Calculated properties

With r2SCANh, we obtain for Fr₂SiS₃ (P4₂/m) a total spin moment of 0.00 μB/formula unit.
Calculations on hafnium boride (Hf₂B₃) (Cmcm) with r2SCAN+rVV10 yield a total spin moment of 0.00 μB/formula unit.
With r2SCAN, we obtain for sodium neodymium selenide (NaNdSe₂) (R3̄m) (remark: doubtful: the cell isn't fully relaxed; other calculations of this phase find no net moment) a total spin moment of 3.0 μB/formula unit.
Calculations on PdSiSe₃ (C2/m) with r2SCAN yield a total spin moment of 0.00 μB/formula unit.
Calculations on Tm4Y3P3S6 (P31m) with r2SCAN+rVV10 (remark: 4f moments left out) yield a total spin moment of 0.00 μB/formula unit.
Calculations on lithium zinc phosphide (Li₇Zn₂P) (R3m) with PBEsol yield a total spin moment of 0.00 μB/formula unit.
With PW91, we obtain for barium strontium iridium oxide (Ba₂SrIrO₆) (Fm3̄m) (remark: other calculations of this phase find no net moment) a total spin moment of 2.86 μB/formula unit.
Calculations on cesium potassium cobalt chloride (Cs₂KCoCl₆) (Immm) with r2SCAN+U+rVV10 yield a total spin moment of 0.00 μB/formula unit.
Calculations on YB₃O₆ (P6₃/m) with r2SCAN yield a total spin moment of 0.00 μB/formula unit.
With r2SCAN+rVV10, we obtain for potassium silver platinum chloride (KAgPtCl₆) (R3) a total spin moment of 0.00 μB/formula unit.
Calculations on yttrium silver oxide (YAgO₂) (P6₃/mmc) with HSE06 yield a total spin moment of 0.00 μB/formula unit.
Calculations on NaPb₂IO₆ (Fm3̄m) with r2SCAN yield a total spin moment of 0.00 μB/formula unit.
Calculations on niobium cobalt phosphide (NbCoP) (Pnma) with PBE yield a total spin moment of 0.00 μB/formula unit.
Calculations on Sb₃O₃Se (R3̄) with r2SCAN yield a total spin moment of 0.00 μB/formula unit.
With optB86b-vdW, we obtain for kagome Fe₃Sn₂ a total spin moment of 6.09 μB/formula unit.
With RPBE, we obtain for nickel hafnium tin oxide (Ni₂HfSnO₆) (R3) (remark: other calculations of this phase find no net moment) a total spin moment of 4.0 μB/formula unit.
With r2SCAN+rVV10, we obtain for MoTcO4Cl2 (P21/m) a total spin moment of 0.00 μB/formula unit.
Calculations on VZr2N3 (I4/mmm) with r2SCAN (remark: another spin order may be lower) yield a total spin moment of 2.31 μB/formula unit.
Calculations on ThNI (P4/nmm) with r2SCAN+D4 yield a total spin moment of 0.00 μB/formula unit.
With r2SCAN+U, we obtain for copper tin oxide (Cu₃SnO₅) (P2₁2₁2₁) a total spin moment of 0.00 μB/formula unit.
With r2SCAN+rVV10, we obtain for thallium copper protactinium telluride (TlCuPaTe₃) (Cmcm) a total spin moment of 0.00 μB/formula unit.
With PBE, we obtain for MnFeGa2 (P4/mmm) (remark: other calculations of this phase find no net moment) a total spin moment of 4.22 μB/formula unit.
Calculations on Hf₂CBi₂ (R3̄m) with vdW-DF-cx yield a total spin moment of 0.00 μB/formula unit.
Calculations on Ag4Cu2Ni3 (Cm) with PBEsol yield a total spin moment of 0.47 μB/formula unit.